Calculated properties

SevenNet-l3i5+D3(BJ) (machine-learned potential) run on trigonal Cd6Zn2SSe7 in P3m1, neutral Zn-on-Cd antisite defect (site 3 of 6), 48-atom supercell, referenced to the pure elements finished: formation energy = -0.2 eV
r2SCAN run on tetragonal ScNb4Mn5 in P4/mmm finished: CIELAB lightness = 80, CIELAB a* = 0.00, colour coordinate b* = 0.00, CIELAB chroma C* = 1
r2SCAN run on C15 LuFe2 finished: average volume per atom = 16 Å³ per atom
HSE06 with spin–orbit coupling run on cubic Ba2AlTaO6 (barium aluminum tantalate) in Fm-3m, conduction electrons finished: Seebeck coefficient α for a doping density of 1e+18/cm³ at 900 K = -754 uV/K, Seebeck coefficient α for a doping density of 1e+19/cm³ at 900 K = -556 uV/K, Seebeck coefficient α for a doping density of 1e+20/cm³ at 900 K = -361 uV/K, Seebeck coefficient α for a doping density of 1e+21/cm³ at 900 K = -182 uV/K
r2SCAN+rVV10 run on cubic SrS(100)/tetragonal BiOF(001) finished: interfacial work of separation = 0.538 J m⁻², minimum distance across the interface d_min = 2.56 Å, interface dipole = 0.0392 eV
r2SCAN run on tetragonal NbNi15Al4 in P4/mmm (remark: the magnetic order is undecided) finished: net magnetization = 0.1 μB per atom
r2SCAN+rVV10 run on orthorhombic InSe (indium monoselenide) in Pmmn finished: bare plasma frequency ωpl = 2.49 eV, √⟨v_F²⟩ = 6.79 ×10⁵ m/s, bulk resistivity × electron mean free path = 57.4 ×10⁻¹⁶ Ω m², minimum plasma frequency = 1.10 eV, ωp,max = 3.68 eV, ρ × λ (best axis) = 27.0 ×10⁻¹⁶ Ω m²
r2SCAN+rVV10 run on rhombohedral B2AsP in R3m finished: average volume per atom = 13 Å³ per atom